First-principles data

| crystal | space group | theory | result |
|---|---|---|---|
| tetragonal Zr3Ru2 intermetallic | P4/mmm, tetragonal | DFT-r2SCAN | wavelength (dip in reflectance) 400 nm; reflectance (dip in reflectance) 48 % |
| orthorhombic HfBi intermetallic | Pnma, orthorhombic | DFT-r2SCAN | bulk modulus 81 GPa |